## CsCF5 (space group Amm2)
r²SCAN results
formation energy: -2.20 eV per atom

## ZnRhNiV (space group P4mm)
r²SCAN results
Drude plasma frequency: 2.77 eV
root mean square (RMS) electron velocity on the Fermi surface: 2.28 ×10⁵ m/s
product of electrical resistivity ρ and carrier mean free path λ: 17.0 ×10⁻¹⁶ Ω m²
plasma frequency along the direction where it is lowest: 2.54 eV
maximum plasma energy ħω_p: 2.87 eV
resistivity scaling figure of merit ρλ for the best axis: 14.9 ×10⁻¹⁶ Ω m²

## LuPS4 (space group P-1)
r2SCAN+rVV10 results
main component V_zz of the EFG tensor at Lu: -7.69 ×10²¹ V/m²
(V_xx − V_yy)/V_zz at the Lu site: 1
magnitude of C_Q(Lu): 649 MHz
highest nuclear quadrupole resonance frequency of lutetium: 124 MHz
main component V_zz of the EFG tensor at P: -1.93 ×10²¹ V/m²
(V_xx − V_yy)/V_zz at the P site: 0.21

## Cu3O5B (space group P2_1/c)
r²SCAN results
main component V_zz of the EFG tensor at B: 2.48 ×10²¹ V/m²
(V_xx − V_yy)/V_zz at the B site: 0.05
magnitude of C_Q(B): 2.44 MHz
highest nuclear quadrupole resonance frequency of boron: 1.22 MHz

## AuGa2PSe2 (space group I-4m2), on the lattice of AgGa2PSe2
r²SCAN results
average nearest-neighbor distance: 2.440 Å
mean bond length between the Au site and its 4 nearest neighbours: 2.617 Å

## Zn2SnSiN4 (space group Pmn21)
HSE06 with spin-orbit coupling where it matters, averaged at 300 K, over all directions results
HSE06 mean hole effective mass m_h*: 1.16 m₀

## C7H8CuIN2O (space group P-1)
r2SCAN+rVV10 results
energy offset between the first and second valence bands: 0.00 eV

## Cu3Ti2Hf3 (space group Immm)
r²SCAN results
modulus of the Ti atomic spin moment with SO coupling: 0.41 Bohr magnetons